Task: estimate the DFT-r2SCAN result for a (001) film of MgCu4P2 (about 9 Å thick (on the ordered crystal's own axes), with Hg for the outermost Mg).
Answer: vacuum work function 4.74 eV

Q: What does DFT-r2SCAN give for ZnPtCoZr (F-43m)?
A: The Zr-4d N(EF) per eV per Zr atom is 0.51, the Co-3d N(EF) per eV per Co atom is 0.22, the Pt-5d N(EF) per eV per Pt atom is 0.15 and the Zn-3d N(EF) per eV per Zn atom is 0.008.

Task: estimate the r2SCAN+U and PBEsol+U result for MnCo3Te4 (P-43m).
Answer: largest longitudinal piezoelectric stress constant 0.31 C m⁻², longitudinal piezoelectric d constant maximised over direction 7.9 pC/N, maximum shear piezoelectric coefficient d 13.8 pC/N, abs(dh) 0.0 pC/N, maximum longitudinal piezoelectric voltage coefficient 68.2 mV m/N and (k_t²)_max 1.6 %

Q: What does DFT-PBEsol give for Pb2Si3 (C2/m)?
A: The theoretical VBM–CBM gap is 0.00 eV.

Task: estimate the r2SCAN+rVV10 result for I41/amd WB(001) on Pn-3m SiC2N4(100), fit 2.
Answer: shortest interatomic distance across the interface 1.49 angstrom

Task: estimate the HSE06 + SOC result for conduction electrons in Hf3SiO8 (I-42m).
Answer: S (300 K, doping 1e+18 cm⁻³) -634 μV K⁻¹, S (300 K, doping 1e+19 cm⁻³) -437 μV K⁻¹, S (300 K, doping 1e+20 cm⁻³) -246 μV K⁻¹ and S (300 K, doping 1e+21 cm⁻³) -107 μV K⁻¹

Task: estimate the r2SCAN+rVV10 result for C4H3AgN2O (P21/c).
Answer: hole effective mass at 9° from the c axis 0.91 m_e, hole mass along the b-axis 3.2 m_e and hole effective mass at 9° from the normal to the bc plane 4.6 m_e

Task: estimate the DFT-r2SCAN result for LiB15 (Imma).
Answer: worst-axis ρ0λ 313 ×10⁻¹⁶ Ω m²

Q: What does DFT-r2SCAN give for AuSr2Si3 (Fmmm)?
A: The ε2^inter(3 eV) is 12 and the ε2^inter(5 eV) is 6.7.

Q: What does DFT-r2SCAN give for HfOS (P213)?
A: The position of the strongest infrared absorption band is 525 1/cm, the maximum IR mode intensity is 1346 km/mol, the summed IR intensity ΣI_IR is 2639 km/mol and the highest infrared-active longitudinal optical mode frequency is 633 1/cm.

Q: What does DFT-r2SCAN give for CaGdPd4In2 (P-6m2)?
A: The magnitude of CQ(Gd) is 279 MHz, the highest Gd NQR frequency is 140 MHz, the principal EFG component Vzz at the In site is 18.0 ×10²¹ V/m², the ηQ(In) is 0.00, the magnitude of CQ(In) is 336 MHz and the highest In NQR frequency is 55.9 MHz.

Task: estimate the DFT-r2SCAN result for Ga3Rh4Mn (Pmmm).
Answer: principal EFG component Vzz at the Mn site -1.61 ×10²¹ V/m², ηQ(Mn) 0.67, magnitude of CQ(Mn) 12.9 MHz and highest Mn NQR frequency 3.60 MHz